First-principles data

According to r2SCAN+rVV10, C₁₈H₁₈GeSn in P1̄ has a unit cell volume (76 atoms) of 814.7 Å³.
At the PBEsol level, Cs₂PbSnBr₆ in I4/mmm shows a volume of the unit cell of 789.2 Å³ and a number of formula units Z of 2.